crystal  symmetry  functional  nearest neighbours (Rh–Bi) [Å]
Bi4Rh  P4/nbm  r²SCAN+rVV10  2.88